Computed values

crystal; space group; theory; bulk modulus B [GPa]
Sc2Pd8Te; P4/mmm; r2SCAN meta-GGA; 147
Cr3Zn2N; P4_132; r2SCAN meta-GGA; 131